Calculated properties

* Ta₇B₄C₆ [C2/m, No. 12], non-spin-polarized: r2SCAN volume 10 Å³/atom
* La₂In₈Ga [P4/mmm, No. 123]: r2SCAN volume 27 Å³/atom
* Rb₂Mg₅Ga₃ [I4/mmm, No. 139]: r2SCAN volume 28 Å³/atom
* Y₃Fe₂Zn [P4/mmm, No. 123]: MACE-MPA-0 (machine-learned potential) (remark: doubtful: it relaxed to a cell whose proportions differ from the given one's by over 8%) volume 21 Å³/atom